First-principles data

With GGA-PBEsol, we obtain for SnAu (P6/mmm, hexagonal) a unit-cell volume (6 atoms) of 142.0 Å³.
With r²SCAN, we obtain for ThLa2CaN4 (I4/mmm, tetragonal) a unit-cell volume (Z = 2) of 284.4 Å³ and a volume per atom of 17.78 Å³.
With r2SCAN+SOC, we obtain for V4C3 (C2/m, monoclinic) a unit-cell volume of 138.7 Å³ and a number of atoms in the cell of 14.
With r2SCAN+U+rVV10, we obtain for SnNiCl6 (P-31c, trigonal) a unit-cell volume of 381.9 Å³ and a number of formula units Z of 2.
With GGA-PBEsol, we obtain for HfTi2PdNi3P4 (Pm) a unit-cell volume (Z = 1) of 152.7 Å³.
With PET-OMAD-S (machine-learned potential), we obtain for thortveitite-type V2Cd2O7 a unit-cell volume of 307.6 Å³ and a number of formula units Z of 2.
With vdW-DF2, we obtain for A15 V3Si (Pm-3n) a unit-cell volume (8 atoms) of 108.6 Å³ and a volume per atom of 13.58 Å³.
With DFT-LDA, we obtain for AlIn4N5 (I-4m2, tetragonal) a unit-cell volume (20 atoms) of 280.4 Å³ and a volume per atom of 14.02 Å³.